formula & symmetry & functional & result \\
\hline
Ho$_2$InPd$_2$ & P4/mbm, tetragonal & r2SCAN & Ho 5d orbital occupancy per atom 2.0; occupied Ho 5d band center relative to the Fermi level -2.51 eV; Pd 4d orbital occupancy per atom 9.3; occupied Pd 4d band center relative to the Fermi level -3.48 eV; In 5s orbital occupancy per atom 1.2; occupied In 5s band center relative to the Fermi level -5.70 eV \\
Au$_2$RhTa & I-4m2, tetragonal & r2SCAN & Ta 5d orbital occupancy per atom 3.9; occupied Ta 5d band center relative to the Fermi level -3.38 eV; Rh 4d orbital occupancy per atom 8.4; occupied Rh 4d band center relative to the Fermi level -2.86 eV; Au 5d orbital occupancy per atom 9.5; occupied Au 5d band center relative to the Fermi level -5.78 eV \\
BiCs$_4$K$_2$P & P-6m2, hexagonal & r2SCAN+rVV10 & Cs 5p orbital occupancy per atom 6.0; VBM-referenced center of mass of the occupied Cs 5p partial DOS -9.95 eV; K 3p orbital occupancy per atom 6.0; VBM-referenced center of mass of the occupied K 3p partial DOS -15.00 eV; Bi 6s orbital occupancy per atom 1.8; VBM-referenced center of mass of the occupied Bi 6s partial DOS -8.94 eV \\
Nb2Se3 & C2/m & r2SCAN & Nb 4d orbital occupancy per atom 4.2; occupied Nb 4d band center relative to the Fermi level -2.78 eV; Se 4p orbital occupancy per atom 4.3; occupied Se 4p band center relative to the Fermi level -3.76 eV \\
GePtSi & P2$_1$/c, monoclinic & r2SCAN & Pt 5d orbital occupancy per atom 8.9; occupied Pt 5d band center relative to the Fermi level -4.26 eV; Ge 4s orbital occupancy per atom 1.5; occupied Ge 4s band center relative to the Fermi level -8.18 eV; Ge 4p orbital occupancy per atom 2.6; occupied Ge 4p band center relative to the Fermi level -3.21 eV \\
NiRh3Ge & Cmcm & r2SCAN & Ni 3d orbital occupancy per atom 8.7; occupied Ni 3d band center relative to the Fermi level -2.16 eV; Rh 4d orbital occupancy per atom 8.3; occupied Rh 4d band center relative to the Fermi level -2.81 eV; Ge 4s orbital occupancy per atom 1.4; occupied Ge 4s band center relative to the Fermi level -9.94 eV \\
S$_4$Tl$_2$U & Pbam, orthorhombic & r2SCAN+rVV10 & S 3p orbital occupancy per atom 4.3; VBM-referenced center of mass of the occupied S 3p partial DOS -2.01 eV \\
Sr2Pd3Ge4Si & P-4m2 & r2SCAN & Si 3p orbital occupancy per atom 2.7; occupied Si 3p band center relative to the Fermi level -4.12 eV \\
LaSbSc & P4/nmm, tetragonal & r2SCAN+rVV10 & La 5d orbital occupancy per atom 2.3; occupied La 5d band center relative to the Fermi level -1.86 eV; La 4f orbital occupancy per atom 0.1; occupied La 4f band center relative to the Fermi level -1.64 eV; Sc 3d orbital occupancy per atom 1.9; occupied Sc 3d band center relative to the Fermi level -1.23 eV \\
BiNb6Te8 & P-3 & r2SCAN & Te 5s orbital occupancy per atom 1.7; occupied Te 5s band center relative to the Fermi level -11.96 eV; Te 5p orbital occupancy per atom 4.2; occupied Te 5p band center relative to the Fermi level -3.71 eV \\
Ag3Zn4Ga & P4/mmm & r2SCAN & Ga 4p orbital occupancy per atom 2.7; occupied Ga 4p band center relative to the Fermi level -4.38 eV \\
Cs3K3MnCl8 & R-3m & r2SCAN+U+rVV10 & Cs 5p orbital occupancy per atom 6.0; VBM-referenced center of mass of the occupied Cs 5p partial DOS -6.95 eV; K 3p orbital occupancy per atom 6.0; VBM-referenced center of mass of the occupied K 3p partial DOS -11.85 eV; Mn 3d orbital occupancy per atom 5.2; VBM-referenced center of mass of the occupied Mn 3d partial DOS -2.44 eV \\
AsCl$_5$Rb$_2$ & I4mm, tetragonal & r2SCAN+rVV10 & Rb 4p orbital occupancy per atom 6.0; VBM-referenced center of mass of the occupied Rb 4p partial DOS -9.18 eV; As 4s orbital occupancy per atom 1.9; VBM-referenced center of mass of the occupied As 4s partial DOS -9.26 eV; As 4p orbital occupancy per atom 2.3; Cl 3p orbital occupancy per atom 5.5 \\
CNb$_2$P & P6$_3$/mmc, hexagonal & r2SCAN & Nb 4d orbital occupancy per atom 4.1; occupied Nb 4d band center relative to the Fermi level -3.95 eV; C 2p orbital occupancy per atom 3.2; occupied C 2p band center relative to the Fermi level -4.78 eV; P 3p orbital occupancy per atom 3.6; occupied P 3p band center relative to the Fermi level -4.29 eV \\
CaInKSe$_3$ & Cmcm, orthorhombic & r2SCAN+rVV10 & K 3p orbital occupancy per atom 6.0; VBM-referenced center of mass of the occupied K 3p partial DOS -13.32 eV; In 5s orbital occupancy per atom 1.0; VBM-referenced center of mass of the occupied In 5s partial DOS -5.91 eV; In 5p orbital occupancy per atom 1.8; Se 4p orbital occupancy per atom 4.9 \\
Heusler InNi$_2$Sc & - & r2SCAN & Sc 3d orbital occupancy per atom 1.9; occupied Sc 3d band center relative to the Fermi level -2.30 eV; Ni 3d orbital occupancy per atom 8.9; occupied Ni 3d band center relative to the Fermi level -1.82 eV; In 5s orbital occupancy per atom 1.2; occupied In 5s band center relative to the Fermi level -6.60 eV \\
RhAl4 & C2/c & r2SCAN & Rh 4d orbital occupancy per atom 8.5; occupied Rh 4d band center relative to the Fermi level -3.77 eV; Al 3p orbital occupancy per atom 2.1; occupied Al 3p band center relative to the Fermi level -4.25 eV \\
ScSi2 & I41/amd & r2SCAN & Sc 3d orbital occupancy per atom 2.1; occupied Sc 3d band center relative to the Fermi level -2.02 eV; Si 3p orbital occupancy per atom 2.9; occupied Si 3p band center relative to the Fermi level -3.22 eV \\
ordered Mg$_{0.5}$Cd$_{0.5}$Se & R3m, rhombohedral & r2SCAN+rVV10 & Cd 4d orbital occupancy per atom 10; VBM-referenced center of mass of the occupied Cd 4d partial DOS -7.63 eV; Se 4p orbital occupancy per atom 5.3; VBM-referenced center of mass of the occupied Se 4p partial DOS -1.84 eV \\
InNbO$_6$Ti & P-31c, trigonal & r2SCAN & Nb 4d orbital occupancy per atom 2.5; VBM-referenced center of mass of the occupied Nb 4d partial DOS -3.53 eV; O 2p orbital occupancy per atom 4.9; VBM-referenced center of mass of the occupied O 2p partial DOS -2.14 eV \\
La2Rh5InB2 & P4/mbm & r2SCAN & La 5d orbital occupancy per atom 2.2; occupied La 5d band center relative to the Fermi level -3.34 eV; La 4f orbital occupancy per atom 0.3; occupied La 4f band center relative to the Fermi level -2.40 eV; Rh 4d orbital occupancy per atom 8.2; occupied Rh 4d band center relative to the Fermi level -2.78 eV \\
IrLu$_2$Rh & Fm-3m, cubic & r2SCAN & Ir 5d orbital occupancy per atom 8.0; occupied Ir 5d band center relative to the Fermi level -2.77 eV \\
AlAuHf$_4$N$_2$ & P-6m2, hexagonal & r2SCAN & Hf 5d orbital occupancy per atom 2.8; occupied Hf 5d band center relative to the Fermi level -2.97 eV; Au 5d orbital occupancy per atom 9.5; occupied Au 5d band center relative to the Fermi level -4.88 eV; Al 3p orbital occupancy per atom 2.2; occupied Al 3p band center relative to the Fermi level -2.63 eV \\
F$_6$GaInPb & P312, trigonal & r2SCAN & F 2p orbital occupancy per atom 5.6; VBM-referenced center of mass of the occupied F 2p partial DOS -3.81 eV \\